Computed values

According to r2SCAN meta-GGA, ordered Si0.5Sn0.125Ge0.375 (space group P1) has a unit cell volume of 181.2 Å³ and a number of atoms in the cell of 8. At the r2SCAN meta-GGA level, Cu11Ag9 (space group Cm) shows a unit cell volume of 565.6 Å³ and a number of formula units Z of 2. According to r2SCAN meta-GGA, Na2PuF6 (space group P3) has a unit cell volume (9 atoms) of 111.6 Å³ and a volume per atom of 12.40 Å³. According to DFT-LDA, TlAsO4 (space group I-4) (remark: doubtful: it relaxed to a cell whose proportions differ from the given one's by over 8%) has a unit cell volume (Z = 2) of 187.7 Å³.